Simulation summary

| crystal | space group | system | experiment | functional | remark | result |
|---|---|---|---|---|---|---|
| Sc5Se7 | C2/m | - | - | r²SCAN | - | unscreened intraband plasma energy 1.89 eV; minimum unscreened plasma energy over polarizations 0.81 eV; energy of the lowest-lying plasmon 18.58 eV; percentage of solar radiation absorbed by an opaque slab 71 %; visible transmittance T_vis at a film thickness of 10 nm 62 %; hyperbolic window width 0.17 eV |
| Ca3HgO6 | C2 | - | - | HSE | - | theoretical band gap 3.1 eV |
| Ta3Co5B2 | P4/mbm | double counting: fixed, bands: pbesol, kelvin: 600 | - | PBEsol+DMFT at 600 K with a fixed double counting | - | spectral weight on magnetic ions normalised to the total at the poorer edge of the DMFT energy gap, assigned 0 if there is no gap or a broad band sets it 0.00 % |
| Be2Co | Cmcm | - | - | r²SCAN | - | interband part of Im ε(ω) at a photon energy of 0.5 eV 24; interband part of Im ε(ω) at a photon energy of 0.75 eV 31; interband part of Im ε(ω) at a photon energy of 1 eV 28; interband part of Im ε(ω) at a photon energy of 1.25 eV 24; interband part of Im ε(ω) at a photon energy of 1.5 eV 18; interband part of Im ε(ω) at a photon energy of 2 eV 20 |
| 3C-Ag (110)/orthorhombic Sr2PdO3 (001) interface | - | - | - | r2SCAN+rVV10 | this method failed a lab check: work of separation | ideal work of separation 1.09 J m⁻² |
| amorphous SiTaScOx (Si:Ta:Sc = 56:29:15) | - | - | - | r²SCAN | a learned potential made the glass | formation energy -3.012 eV per atom |
| zinc-blende cobalt mononitride | - | ε_[110] = -3%, uniaxial | - | r²SCAN | - | lowest zone-center optical phonon frequency (negative if imaginary) 633.0 1/cm |
| Cr2K2O8Pb | R-3m | - | - | r²SCAN | - | E_form -2.0 eV per atom |
| AgIn2SbTe2 | Cmc21 | - | - | r2SCAN + SOC | The undoped crystal's own electrons and holes change the coefficient by 10 μV/K or more up to 10¹⁸ per cm³ at 300 K, up to 10¹⁹ at 600 K and up to 10²⁰ at 900 K, and the second set's often at heavier doping and lower temperature too. Those values, of which some even have their sign reversed, hang on the gap, and on giving electrons and holes the same relaxation time. r2SCAN usually makes a gap too narrow. HSE06 gives these bands a gap of 0.35 eV | ratio of c-axis electrical conductivity to relaxation time at 300 K without doping 0.090 ×10¹⁸ per Ω m s; ratio of c-axis electrical conductivity to relaxation time at 600 K without doping 1.0 ×10¹⁸ per Ω m s; ratio of c-axis electrical conductivity to relaxation time at 900 K without doping 2.7 ×10¹⁸ per Ω m s |
| orthorhombic thulium manganite | - | (001) face, 5.2 Å thick film | - | GGA-PBEsol | - | work function 5.0 eV |
| CuGa11La | C2/m | - | - | r²SCAN | - | lightness (L*) 91; CIELAB red-green coordinate a* 1; CIE 1976 b* coordinate 1; C*_ab 1 |
| Pt2Ru3V3 | Pmmm | - | - | r²SCAN | - | V-3d N(E_F) per eV per V atom 0.74; Ru-4d N(E_F) per eV per Ru atom 0.57; Pt-5d N(E_F) per eV per Pt atom 0.18 |
| epsilon-indium(III) sulfide | - | shear strain of +5.4% between the [11-20] and [1-100] directions | - | HSE | - | average nearest-neighbor distance ⟨d_NN⟩ 2.540 angstrom; minimum first-shell coordination distance d_min of S 2.525 angstrom; longest center-to-vertex distance in the S coordination polyhedron 2.766 angstrom |
| Ge2InTe3 | P-3m1 | - | - | LDA | - | density of states within about 0.2 eV of the Fermi energy 0.357 states/eV per atom |
| Ag2GeS4Sr | I222 | - | - | HSE06 + SOC | - | Seebeck coefficient at zero doping and 900 K with 1/τ(E) ∝ DOS(E) -429 μV/K |
| AsBa2BiGe | P21/m | - | - | r2SCAN+rVV10 | - | worst-axis resistivity scaling figure of merit ρ_0 × λ 287 ×10⁻¹⁶ Ω m² |
| AsPt5Zn | P4/mmm | - | - | r²SCAN | - | magnitude of the As quadrupole coupling constant 22.6 MHz; highest As NQR frequency 11.3 MHz |
| CrNY2 | R-3m | under biaxial strain of +1.5% in the (0001) plane | - | SevenNet-l3i5 (machine-learned potential) | - | E_strain 3.186 meV per atom; average of the two in-plane principal stresses (tension taken as positive) 1.635 GPa |
| F6O3PbTc2 | P-3m1 | - | - | HSE | - | largest unsigned sphere-projected magnetic moment among technetium sites 0.60 μB |
| strontium yttrium oxide | Pnma | missing O atom, Wyckoff 4c, x = 0.49, y = 0.25, z = 0.28 | - | DD-RSH-CAM | further charges may be stable | ZPL (h⁺ capture at q = +1) 3.94 eV; lattice reorganization energy λ (h⁺ capture, initial q = +1) 1.09 eV; average vibrational quantum for hole capture by a center of charge +1 49 meV; lower-bound Huang-Rhys factor for capture of a hole by the defect with charge +1 22.2; classical hole capture barrier (q = +1) 1.85 eV; peak emission energy E_em for hole capture at charge +1 (if radiative) 2.84 eV |
| scandium vanadate | C2/m | - | ScVO4 (I41/amd): density = 3600 kg/m³ | r²SCAN | - | ΔE_hull 88 meV per atom; E_coh 6.39 eV per atom; ρ 3.49 g/cm3 |
| C6Li | P6/mmm | - | - | r²SCAN | - | lightness (L*) 82; CIELAB red-green coordinate a* -13; CIE 1976 b* coordinate 35; C*_ab 37 |
| BaN3Ni | C2/m | free holes | - | HSE06 + SOC | - | Seebeck coefficient (1e+18 cm⁻³ doping, 300 K) 663 μV/K; Seebeck coefficient (1e+19 cm⁻³ doping, 300 K) 465 μV/K; Seebeck coefficient (1e+20 cm⁻³ doping, 300 K) 272 μV/K; Seebeck coefficient (1e+21 cm⁻³ doping, 300 K) 104 μV/K |
| As4Fe | C2/m | - | - | r²SCAN | - | per-axis rms displacement of Fe atoms from equilibrium at 0 K 0.036 angstrom; per-axis rms displacement of As atoms from equilibrium at 0 K 0.037 angstrom |
| Zr2Al | I4/mcm | - | - | HISS | - | average volume per atom 21 Å3/atom |
| PbCl2-type barium bromide chloride | Pnma | - | - | r2SCAN+rVV10 | - | rigidity modulus 7 GPa; elastic modulus 20 GPa |
| CaZrZn17 | R3m | - | - | r²SCAN | - | real part of the dielectric function at 633 nm -0.99; absorptive part ε_2 of the complex permittivity for 633 nm light 28 |
| GeSiTe3 | P-31m | - | - | r2SCAN+rVV10 | - | average volume per atom 29 Å3/atom |
| Ba2CuPtSb2 | P-6m2 | - | - | r²SCAN | - | density of states within about 0.2 eV of the Fermi energy 0.410 states/eV per atom; isotropically averaged Drude plasma energy 3.171 eV; ω_p (basal plane) 3.880 eV; Drude plasma energy ħω_p along the c axis 0.228 eV; orientation-averaged ρλ product 34.63 10⁻¹⁶ Ω m²; in-plane ρ_0 × λ (⊥ c) 23.30 10⁻¹⁶ Ω m² |
| Fe4Mn | R-3m | (0001) face, 12.1 Å thick film | - | optPBE-vdW | - | work function 4.4 eV |
| zinc chromate | Cmcm | - | - | HSE06+D3 | - | theoretical E_g (direct) 3.54 eV; ρ 4.27 g/cm3; E_compound − E_competing phases 82 meV per atom |
| BaZn(SeO3)2 | P21/c | - | - | r²SCAN | - | EFG tensor eigenvalue V_zz for Ba 6.97 ×10²¹ V/m²; quadrupole asymmetry parameter for barium 0.91; magnitude of the Ba quadrupole coupling constant 39.7 MHz; highest Ba NQR frequency 22.4 MHz; EFG tensor eigenvalue V_zz for Zn 5.07 ×10²¹ V/m²; quadrupole asymmetry parameter for zinc 0.35 |